[DFT-r2SCAN] Ba2ScPd4Sb3 (P-4m2): ΔE_hull = 99 meV/atom, cohesive energy = 4.12 eV per atom, DOS at EF = 0.48 per eV per atom, unenhanced Sommerfeld coefficient γ = 11.4 mJ/(mol K²), mass per unit volume = 7.62 g/cc, ΔHf (incl. SOC) = -0.902 eV per atom
[DFT-r2SCAN] Co6Pt12Cu intermetallic (R-3): ΔE_hull = 53 meV/atom, cohesive energy = 5.39 eV per atom, DOS at EF = 0.77 per eV per atom, unenhanced Sommerfeld coefficient γ = 34.6 mJ/(mol K²), mass per unit volume = 17.22 g/cc, ΔHf (incl. SOC) = -0.091 eV per atom